| crystal | symmetry | functional | remark | result |
|---|---|---|---|---|
| Sn4Ge2STe5 | P3m1 | r²SCAN | - | conventional cell volume (12 atoms) 358.9 Å³ |
| corundum-type Mg4Ta2O9 | - | B3LYP | - | conventional cell volume 329.4 Å³; number of atoms in the cell 30; volume per atom 10.98 Å³ |
| ZrNiCuSi2 | I-4m2 | HISS | - | conventional cell volume (10 atoms) 137.1 Å³; volume per atom 13.71 Å³ |
| orthorhombic CsNiO2 | Cmce | r2SCAN+U | - | conventional cell volume (Z = 8) 603.5 Å³ |
| monoclinic BaSrZr2As4O16 | C2/m | r²SCAN | - | conventional cell volume 746.1 Å³; number of formula units Z 2 |
| hexagonal LiGaGe | P6_3mc | LDA | - | conventional cell volume 99.18 Å³; number of formula units Z 2; volume per atom 16.53 Å³ |
| tetragonal BaNi2Pb2O7 | I4/mmm | HISS | not the ground state | conventional cell volume 311.2 Å³; number of atoms in the cell 24 |
| Ba8Y4CuW3O24 | I4/mmm | r2SCAN+U | - | conventional cell volume 1198 Å³; number of atoms in the cell 80; volume per atom 14.98 Å³ |
| orthorhombic NaCo4BiO7 | Cmc2_1 | PBE+U | - | conventional cell volume 711.9 Å³; number of formula units Z 4 |
| trigonal ThAu2As2 | P-3m1 | HSE06 | - | conventional cell volume (Z = 1) 112.6 Å³ |
| tetragonal Co4Ni5 | I4/mmm | GGA-PBEsol | - | conventional cell volume (18 atoms) 186.8 Å³ |
| tetragonal Y2Sc3N5 | I4/mmm | PET-OMat-S (machine-learned potential) | - | conventional cell volume (Z = 2) 258.2 Å³ |